Computed values

We ran r2SCAN+rVV10 on monoclinic C<sub>4</sub>H<sub>4</sub>CuN<sub>2</sub>O<sub>4</sub>Re (P2<sub>1</sub>/c) and found that its density of states effective mass of holes is 7.6 m₀, its effective density of states in the valence band at room temperature is 5.2e+20 cm^-3 and its energy separation between the two highest valence bands is 0.00 eV.